Q: What does DFT (r2SCAN) give for the AgCu2O4 (11-1) surface (space group P2_1/c)?
A: The E_ads(F) from r2SCAN is 0.60 eV.

Q: What does DFT (r2SCAN) give for Al3Ca2Zn4 (space group Cmce)?
A: The unscreened Drude plasma frequency ħω_p is 4.26 eV, the minimum Drude plasma frequency over polarization directions is 3.40 eV, the energy of the lowest plasmon mode is 12.80 eV, the Q_LSP (−ε′/ε″) at 633 nm is 0.71, the solar absorptance α_s (opaque) is 27 % and the T_lum (film thickness 10 nm) is 22 %.

Q: What does DFT (r2SCAN) give for AgO2Rb5S (space group P4/mmm)?
A: The atomic volume is 31.8 Å^3/atom.

Task: estimate the DFT (r2SCAN) result for Co3Ni (space group Pm-3m) (at 1.5 GPa).
Answer: net spin moment 1.56 Bohr magnetons per atom

Q: What does a dielectric-dependent hybrid with spin–orbit coupling give for Sr0.5Ca0.5SnO3/KTaO3 on SrTiO3(001) (remark: this method failed a lab check: barrier for electrons)?
A: The CBO (KTaO3 − Sr0.5Ca0.5SnO3) is -0.759 eV.

Q: What does r2SCAN+rVV10 give for 4H-stannic sulfide (space group P6_3mc)?
A: The atomic volume is 23.1 Å^3/atom.

Task: estimate the DFT (r2SCAN) result for C6Ta5Ti (space group C2/m).
Answer: enthalpy of formation -0.77 eV per atom

Task: estimate the DFT (PBEsol) result for Ag2AsBaSbSr (space group Imm2).
Answer: atomic volume 27.3 Å^3/atom

Task: estimate the DFT (r2SCAN) result for Al7Ca6Ir5 (space group P6_3/mcm).
Answer: V_zz(Ca) 1.29 ×10²¹ V/m², asymmetry parameter of the electric field gradient at Ca 0.46, unsigned quadrupole coupling constant (QCC) of Ca 1.27 MHz and max. NQR freq. (Ca) 0.266 MHz

Task: estimate the hybrid DFT (HSE06) result for HfTi2Mo (space group Immm).
Answer: atomic volume 18.0 Å^3/atom

Task: estimate the DFT (r2SCAN) result for BiFeSe (space group Pbca) (at 300 K).
Answer: 50% thermal conductivity accumulation frequency at 100 nm grain size 38 cm⁻¹ and 90% thermal conductivity accumulation frequency at 100 nm grain size 66 cm⁻¹

Task: estimate the DFT (r2SCAN) result for As3GeZr2 (space group P-4m2).
Answer: reflectivity for light of wavelength 450 nm 51 %, reflectivity for light of wavelength 550 nm 49 %, reflectivity for light of wavelength 633 nm 46 % and reflectivity for light of wavelength 650 nm 47 %

Q: What does DFT (r2SCAN) give for Mg3NiRh2Sn3 (space group P-62m)?
A: The elastic constant C11 is 180 GPa, the elastic constant C12 is 90.2 GPa, the elastic constant C13 is 78.5 GPa, the elastic constant C33 is 114 GPa and the elastic constant C44 is 55.2 GPa.

Task: estimate the r2SCAN+rVV10 result for caesium potassium antimonide (space group Fm-3m).
Answer: shear modulus G 11 GPa and Young's modulus 27 GPa

Task: estimate the DFT (r2SCAN) result for Mo6TiV2 (space group C2/m).
Answer: reflectivity for light of wavelength 450 nm 57 %, reflectivity for light of wavelength 550 nm 61 %, reflectivity for light of wavelength 633 nm 61 % and reflectivity for light of wavelength 650 nm 62 %

Task: estimate the hybrid DFT (HSE06) result for a niobium–carbon defect pair (Nb_Mo–C_S) in 2H-molybdenum(IV) sulfide.
Answer: (-1/-2) thermodynamic transition level above the valence band edge 1.18 eV and (-1/-2) thermodynamic transition level below the conduction band edge 0.25 eV

Q: What does r2SCAN+rVV10 give for CaWO4·2H2O (space group C2/c)?
A: The n(W 5d) per atom summed over filled states is 3.2, the DOS-weighted average of E − E_VBM over occupied W 5d states is -3.11 eV, the n(O 2p) per atom summed over filled states is 4.9, the DOS-weighted average of E − E_VBM over occupied O 2p states is -1.78 eV, the n(H 1s) per atom summed over filled states is 0.3 and the DOS-weighted average of E − E_VBM over occupied H 1s states is -5.84 eV.

Task: estimate the r2SCAN+U and HSE06 result for Ba2MoO6Y (space group C2/m).
Answer: centre of the most intense infrared absorption band 555 cm⁻¹, I_IR of the strongest band 2173 km/mol, total infrared intensity 12921 km/mol and largest ω_LO among the polar modes 754 cm⁻¹

Q: What does DFT (PBEsol) give for calcium magnesium silicide (space group Pnma)?
A: The compression modulus is 53 GPa.

Task: estimate the DFT (r2SCAN) result for CsIn(CO3)2 (space group R-3).
Answer: unsigned quadrupole coupling constant (QCC) of O 7.95 MHz and max. NQR freq. (O) 2.11 MHz

Q: What does DFT (r2SCAN) give for the 193Ir Mössbauer spectrum of Ir2NiGa (space group P4/mmm)?
A: The Ir Mössbauer isomer shift with respect to iridium metal is -0.72 mm/s.

Q: What does hybrid DFT (HSE06) give for germanous oxide (space group P2_13)?
A: The computed band gap E_g is 3.56 eV.

Task: estimate the DFT (r2SCAN) result for B6Cs2H24LiY (space group Fm-3).
Answer: electron polaron coupling constant α 6.98, hole Fröhlich parameter α_h 7.68 and average LO phonon energy 34 meV

Task: estimate the DFT (r2SCAN) result for Ce2Ni2Sn (space group Immm).
Answer: unscreened Drude plasma frequency ħω_p 2.52 eV, minimum Drude plasma frequency over polarization directions 2.41 eV, energy of the lowest plasmon mode 13.15 eV, solar absorptance α_s (opaque) 44 %, T_lum (film thickness 10 nm) 23 % and width of the photon-energy range with hyperbolic dispersion 0.00 eV